Simulation summary

| Crystal | Theory | Binding energy [meV/Å²] | Spacing [Å] | Interface dipole [eV] |
|---|---|---|---|---|
| monolayer ZrNI stacked on monolayer ZrSSe | r²SCAN+rVV10 | 14.34 | 3.617 | -0.127 |
| monolayer TiNBr stacked on monolayer SnSe2 | r²SCAN+rVV10 | 11.24 | 3.473 | -0.017 |
| HfSe2 on BiClTe | r²SCAN+rVV10 | 12.46 | 3.566 | 0.069 |
| monolayer WTeS stacked on monolayer WTeSe | r²SCAN+rVV10 | 17.8 | 3.43 | 0.0572 |